According to r2SCAN shifted to the HSE06 gap, RbAg2HfF8 (space group C2/m) has a computed onset above band gap of 0.00 eV, an onset of direct absorption at 10 per μm of 1.02 eV, a direct absorption at 589 nm of 0.091 per μm and an efficiency of an ideal solar cell 0.5 μm thick by direct absorption of 13.7 %.
According to r2SCAN+rVV10 shifted to the HSE06 gap, Bi3O2S3 (space group I4/mmm) has a computed onset above band gap of 0.55 eV, an onset of direct absorption at 10 per μm of 1.88 eV, a direct absorption at 589 nm of 18 per μm and an efficiency of an ideal solar cell 0.5 μm thick by direct absorption of 17.9 %.
According to r2SCAN shifted to the HSE06 gap, Rh₂CoRb₃Se₆ (space group C2/m) has a computed onset above band gap of 0.10 eV, an onset of direct absorption at 10 per μm of 2.13 eV, a direct absorption at 589 nm of 8.3 per μm and an efficiency of an ideal solar cell 0.5 μm thick by direct absorption of 23.7 %.
According to r2SCAN+rVV10 shifted to the HSE06 gap, BaAgAuSiTe4 (space group C2) has a computed onset above band gap of 0.00 eV, an onset of direct absorption at 10 per μm of 2.21 eV, a direct absorption at 589 nm of 7.1 per μm and an efficiency of an ideal solar cell 0.5 μm thick by direct absorption of 9.0 %.
According to r2SCAN+rVV10 shifted to the HSE06 gap, C12H9Cl3N2Sn (space group P-1) has a computed onset above band gap of 0.08 eV, an onset of direct absorption at 10 per μm of 2.70 eV, a direct absorption at 589 nm of 0.00 per μm and an efficiency of an ideal solar cell 0.5 μm thick by direct absorption of 10.9 %.
At the r2SCAN+rVV10 shifted to the HSE06 gap level, HgKPS₄ (space group P2₁/m) shows a computed onset above band gap of 0.15 eV, an onset of direct absorption at 10 per μm of 3.44 eV, a direct absorption at 589 nm of 0.00 per μm and an efficiency of an ideal solar cell 0.5 μm thick by direct absorption of 9.6 %.
According to r2SCAN shifted to the HSE06 gap, SrGeRuO₅ (space group C2/c) has a computed onset above band gap of 0.32 eV, an onset of direct absorption at 10 per μm of 2.83 eV, a direct absorption at 589 nm of 0.045 per μm and an efficiency of an ideal solar cell 0.5 μm thick by direct absorption of 14.2 %.
At the r2SCAN shifted to the HSE06 gap level, SrCrN2 (space group P21/c) shows a computed onset above band gap of 0.08 eV, an onset of direct absorption at 10 per μm of 1.37 eV and an efficiency of an ideal solar cell 0.5 μm thick by direct absorption of 30.6 %.
At the r2SCAN+rVV10 shifted to the HSE06 gap level, In₂PoS₂ (space group I4₁md) shows a computed onset above band gap of 0.04 eV, an onset of direct absorption at 10 per μm of 2.89 eV, a direct absorption at 589 nm of 0.76 per μm and an efficiency of an ideal solar cell 0.5 μm thick by direct absorption of 19.1 %.
According to r2SCAN shifted to the HSE06 gap, MgBiO₃ (space group R3̄) has a computed onset above band gap of 0.35 eV, an onset of direct absorption at 10 per μm of 2.20 eV, a direct absorption at 589 nm of 0.00 per μm and an efficiency of an ideal solar cell 0.5 μm thick by direct absorption of 15.8 %.
According to r2SCAN shifted to the HSE06 gap, Li₂GeSiS₄ (space group Pmn2₁) has a computed onset above band gap of 0.39 eV, an onset of direct absorption at 10 per μm of 2.98 eV, a direct absorption at 589 nm of 0.00 per μm and an efficiency of an ideal solar cell 0.5 μm thick by direct absorption of 5.2 %.
According to r2SCAN+U shifted to the HSE06 gap, NiP₂O₇ (space group P1̄) has a computed onset above band gap of 0.02 eV, an onset of direct absorption at 10 per μm of 1.22 eV, a direct absorption at 589 nm of 21 per μm and an efficiency of an ideal solar cell 0.5 μm thick by direct absorption of 32.7 %.
According to r2SCAN+rVV10 shifted to the HSE06 gap, Sn₂BaTe₃ (space group C2/c) has a computed onset above band gap of 0.13 eV, an onset of direct absorption at 10 per μm of 1.64 eV, a direct absorption at 589 nm of 32 per μm and an efficiency of an ideal solar cell 0.5 μm thick by direct absorption of 29.9 %.
At the r2SCAN+rVV10 shifted to the HSE06 gap level, V₄Ba₃S₁₃ (space group C2/c) shows a computed onset above band gap of 0.11 eV, an onset of direct absorption at 10 per μm of 2.43 eV, a direct absorption at 589 nm of 6.3 per μm and an efficiency of an ideal solar cell 0.5 μm thick by direct absorption of 21.5 %.
According to r2SCAN+rVV10 shifted to the HSE06 gap, MoAgBrCl₆ (space group P1) has a computed onset above band gap of 0.11 eV, an onset of direct absorption at 10 per μm of 1.02 eV and an efficiency of an ideal solar cell 0.5 μm thick by direct absorption of 24.0 %.
At the r2SCAN shifted to the HSE06 gap level, Sn₂IrRhNb₂ (space group Pm) shows a computed onset above band gap of 0.42 eV, an onset of direct absorption at 10 per μm of 1.99 eV, a direct absorption at 589 nm of 14 per μm and an efficiency of an ideal solar cell 0.5 μm thick by direct absorption of 20.8 %.
According to r2SCAN shifted to the HSE06 gap, FeSn2Te2F2 (space group P-4m2) has a computed onset above band gap of 0.49 eV, an onset of direct absorption at 10 per μm of 1.42 eV, a direct absorption at 589 nm of 4.0 per μm and an efficiency of an ideal solar cell 0.5 μm thick by direct absorption of 18.4 %.
According to r2SCAN+rVV10 shifted to the HSE06 gap, Ra₂AsI (space group R3̄m) has a computed onset above band gap of 0.02 eV, an onset of direct absorption at 10 per μm of 2.61 eV, a direct absorption at 589 nm of 4.2 per μm and an efficiency of an ideal solar cell 0.5 μm thick by direct absorption of 24.8 %.
At the r2SCAN+rVV10 shifted to the HSE06 gap level, CaEuH2I2 (space group P4mm) shows a computed onset above band gap of 0.22 eV, an onset of direct absorption at 10 per μm of 3.02 eV, a direct absorption at 589 nm of 0.00 per μm and an efficiency of an ideal solar cell 0.5 μm thick by direct absorption of 6.4 %.
At the r2SCAN+rVV10 shifted to the HSE06 gap level, AgPbUS4 (space group Imma) shows a computed onset above band gap of 0.10 eV, an onset of direct absorption at 10 per μm of 1.84 eV, a direct absorption at 589 nm of 19 per μm and an efficiency of an ideal solar cell 0.5 μm thick by direct absorption of 29.9 %.
At the r2SCAN+U shifted to the HSE06 gap level, V2O3F (space group C2) shows a computed onset above band gap of 0.00 eV, an onset of direct absorption at 10 per μm of 2.20 eV, a direct absorption at 589 nm of 3.3 per μm and an efficiency of an ideal solar cell 0.5 μm thick by direct absorption of 21.2 %.
According to r2SCAN shifted to the HSE06 gap + SOC, Bi₃AgS₅ (space group C2/m) has a computed onset above band gap of 0.08 eV, an onset of direct absorption at 10 per μm of 1.59 eV, a direct absorption at 589 nm of 28 per μm and an efficiency of an ideal solar cell 0.5 μm thick by direct absorption of 21.3 %.
According to r2SCAN shifted to the HSE06 gap, In₂CuS₃Cl (space group R3̄m) has a computed onset above band gap of 0.13 eV, an onset of direct absorption at 10 per μm of 2.88 eV, a direct absorption at 589 nm of 1.6 per μm and an efficiency of an ideal solar cell 0.5 μm thick by direct absorption of 25.1 %.
At the r2SCAN+rVV10 shifted to the HSE06 gap level, WMoTe2Se2 (space group P3m1) shows a computed onset above band gap of 0.83 eV, an onset of direct absorption at 10 per μm of 1.62 eV, a direct absorption at 589 nm of 18 per μm and an efficiency of an ideal solar cell 0.5 μm thick by direct absorption of 11.0 %.
At the r2SCAN shifted to the HSE06 gap level, GaMnCuS₃ (space group Cm) shows a computed onset above band gap of 0.19 eV, an onset of direct absorption at 10 per μm of 3.01 eV, a direct absorption at 589 nm of 0.48 per μm and an efficiency of an ideal solar cell 0.5 μm thick by direct absorption of 17.3 %.
At the r2SCAN shifted to the HSE06 gap level, AuF₄ (space group Fdd2) shows a computed onset above band gap of 0.11 eV, an onset of direct absorption at 10 per μm of 2.12 eV, a direct absorption at 589 nm of 6.9 per μm and an efficiency of an ideal solar cell 0.5 μm thick by direct absorption of 19.6 %.
According to r2SCAN shifted to the HSE06 gap, Sr8Ni3N8 (space group C2/m) has a computed onset above band gap of 0.05 eV, an onset of direct absorption at 10 per μm of 2.07 eV, a direct absorption at 589 nm of 12 per μm and an efficiency of an ideal solar cell 0.5 μm thick by direct absorption of 31.3 %.
According to r2SCAN shifted to the HSE06 gap, AuRb₃Ge₄ (space group Pmmn) has a computed onset above band gap of 0.20 eV and an onset of direct absorption at 10 per μm of 1.58 eV.
According to r2SCAN shifted to the HSE06 gap, argyrodite-type TiAg₈S₆ has a computed onset above band gap of 0.24 eV, an onset of direct absorption at 10 per μm of 2.37 eV, a direct absorption at 589 nm of 4.0 per μm and an efficiency of an ideal solar cell 0.5 μm thick by direct absorption of 24.2 %.
According to r2SCAN+U shifted to the HSE06 gap, VSc₂O₅ (space group C2) has a computed onset above band gap of 0.24 eV, an onset of direct absorption at 10 per μm of 4.49 eV, a direct absorption at 589 nm of 0.00 per μm and an efficiency of an ideal solar cell 0.5 μm thick by direct absorption of 10.9 %.
According to r2SCAN shifted to the HSE06 gap, TiCaN₂ (space group P4/nmm) has a computed onset above band gap of 0.00 eV, an onset of direct absorption at 10 per μm of 3.43 eV, a direct absorption at 589 nm of 6.1 per μm and an efficiency of an ideal solar cell 0.5 μm thick by direct absorption of 23.7 %.
According to r2SCAN+rVV10 shifted to the HSE06 gap, SnS (space group Fddd) has a computed onset above band gap of 0.54 eV, an onset of direct absorption at 10 per μm of 1.66 eV, a direct absorption at 589 nm of 24 per μm and an efficiency of an ideal solar cell 0.5 μm thick by direct absorption of 10.3 %.